| Formula | Space group | Method | Result |
|---|---|---|---|
| orthorhombic Mg1 Mo1 O4 | Cmcm | r²SCAN+rVV10 | unit-cell volume 307.9 Å³; number of atoms in the cell 24; volume per atom 12.83 Å³ |
| tetragonal Ni1 Y2 Zn1 | P4/mmm | LDA | unit cell volume (4 atoms) 77.57 Å³ |
| triclinic C<sub>22</sub>H<sub>10</sub>Br<sub>2</sub>F<sub>4</sub> | P-1 | r²SCAN+rVV10 | cell volume V (Z = 1) 421.8 Å³ |
| orthorhombic Ge7 Si1 | Amm2 | PBEsol | unit cell volume 358.3 Å³; number of formula units Z 2; volume per atom 22.39 Å³ |
| tetragonal Ge1 Hf1 O6 V1 | P4<sub>2</sub>nm | r²SCAN+U | cell volume (Z = 2) 189.5 Å³ |
| tetragonal Ca1 Ge1 Ni1 | P4/nmm | r2SCAN | cell volume 114.4 Å³; number of atoms in the cell 6; volume per atom 19.06 Å³ |
| trigonal Al1 Ga1 N1 P1 | P3m1 | PBEsol | volume of the conventional unit cell 61.73 Å³; number of formula units Z 1 |
| cubic Cu1 Ga1 Pt1 Sc1 | F-43m | PBEsol | volume of the unit cell (Z = 4) 242.2 Å³ |
| Hf2TcAl | P4/mmm | r2SCAN | volume of the unit cell 71.56 Å³; number of formula units Z 1 |
| hexagonal Cu1 Mg1 O2 | P-6m2 | PBEsol | unit cell volume 43.18 Å³; number of atoms in the cell 4; volume per atom 10.80 Å³ |
| cubic Ac1 Ba1 Tl2 | Fm-3m | r²SCAN+rVV10 | unit cell volume (Z = 4) 574.1 Å³ |
| InAlP2 | P-4m2 | HSE06 | conventional cell volume 91.64 Å³; number of atoms in the cell 4 |